First-principles data

* Ruddlesden-Popper Sr2TiO4 (I4/mmm), gap: HSE06, wavelength: 589, thickness: 500: r²SCAN with independent particles and HSE06's gap, at 589 nm refractive index at 589 nm, if that lies below the direct gap 2.11, birefringence at 589 nm, if that lies below the direct gap 0.032
* PbMgMn2Cl8 (P2/m): r²SCAN+U+rVV10 sizes of spin moments (with spin-orbit coupling, Mn) 4.51 μB
* I-43m Pd16S7(110) on R-3m RbTbSe2(10-14): r²SCAN+rVV10 (remark: this method failed a lab check: work of separation) work of separation 1.16 J/m²
* Sr2Cu2ZrS5 (C2/m): DFT (r2SCAN) electron effective mass 0.57 electron masses
* Ba2SrS3 (P-3m1): r²SCAN+rVV10 and r²SCAN strongest infrared line 162 cm-1, strongest infrared line's intensity 1232 km/mol, total infrared intensity 2184 km/mol, highest polar longitudinal frequency 269 cm-1
* Sr2ScAlS5 (Cmc21): DFT (r2SCAN) gap slope with pressure -55.2 meV/GPa, theoretical gap slope with log volume 2.81 eV, theoretical least direct gap slope with log volume 2.41 eV, hydrostatic bulk modulus 50.9 GPa
* BaMoO4 (P21/m): DFT (r2SCAN) elastic constant (C46) 0.2 GPa
* CaNi2P2 (P4/nmm): DFT (r2SCAN) bulk modulus 126 GPa
* α-Na2B4O7 (P-1): r²SCAN+D4 formation energy -2.5 eV per atom; vs measured: formation enthalpy -3284.9 kJ/mol (triclinic, 298 K)
* NiZrF6 (R-3), absolute temperature 300 K: r²SCAN+U lattice thermal conductivity (a) 3.4 W/(m K), lattice thermal conductivity (b) 3.4 W/(m K), lattice thermal conductivity (c) 5.0 W/(m K)
* interface of Ge with ZnS0.125Se0.625Te0.25, (110) orientation, at the in-plane lattice constant of Ge: HSE06 + spin-orbit coupling hole barrier from the first layer into the second 1.15 eV, theoretical first layer's gap 0.716 eV, theoretical second layer's gap 1.96 eV
* Li2InAlTe4 (I-4): hybrid DFT (HSE06) lattice thermal conductivity along a at 300 K by the Boltzmann equation in HSE06 4.64 W/(m K), lattice thermal conductivity along b at 300 K by the Boltzmann equation in HSE06 4.64 W/(m K), lattice thermal conductivity along c at 300 K by the Boltzmann equation in HSE06 6.48 W/(m K), free path beyond which half of the heat is carried at 300 K by the Boltzmann equation in HSE06 128.2 nm, mean lattice thermal conductivity with one isotope of each element at 300 K by the Boltzmann equation in HSE06 5.37 W/(m K), share of the heat-carrying phonons' scattering that is by four-phonon collisions at 300 K by the Boltzmann equation in HSE06 15.4 %
* HfI4 (C2/c), Ho at the Hf position (Ho(Hf)): r²SCAN+rVV10 with HSE06 band edges (remark: further charges may be stable) emission width at 300 K (electron capture at charge 0) 0.49 eV
* Im-3m W(100) on Fm-3m YN(100): r²SCAN+rVV10 with HSE06 band edges (remark: this method failed a lab check: a barrier's change between two metals on one substrate) electron barrier -0.220 eV, hole barrier 1.29 eV
* Ba2PdCuSb2 (P-6m2): r²SCAN+rVV10 shear modulus 27.7 GPa, Young's modulus 71.1 GPa, Poisson ratio 0.28, density 6.51 g/cm³, hydrostatic bulk modulus 53.4 GPa, universal anisotropy index 0.21
* ilmenite-type ZnTiO3 (R-3), interstitial H atom (H(i)): r²SCAN with HSE06 band edges (remark: further charges may be stable) transition level above valence band (+1/-1) 3.90 eV, transition level below conduction band (+1/-1) 0.87 eV